DFT results

We ran PBE on Ta3CoB6 (Amm2) and found that its unit cell volume is 189.4 Å³ and its number of atoms in the cell is 20.
We ran LDA on ordered HgS0.25Te0.75 (P3m1, #156) and found that its unit cell volume (8 atoms) is 252.4 Å³.
We ran rigid-ion Morse (force field) on strontium titanate (R-3, #148) and found that its unit cell volume (hexagonal axes) is 410.8 Å³, its number of formula units Z is 6 and its volume per atom is 13.69 Å³.
We ran LDA on Ru2AsSe (Pmm2, #25) and found that its unit cell volume is 63.38 Å³ and its number of formula units Z is 1.